Calculated properties

Crystal, Symmetry, Method, Result
B2PSb, Pmc21, HSE06, unit-cell volume 115.4 Å³; number of atoms in the cell 8
Cd1 Hg1 S1 Se1, R3m, LDA, unit-cell volume (hexagonal axes) 316.9 Å³; number of atoms in the cell 12; volume per atom 26.41 Å³
Hf1 Mo3 N6 V2, P3m1, MACE-MPA-0 (machine-learned potential), unit-cell volume 120.6 Å³; number of atoms in the cell 12
O14 Pd1 Re2 Te1 Zn2, P-31c, r2SCAN+rVV10, unit-cell volume 523.2 Å³; number of atoms in the cell 40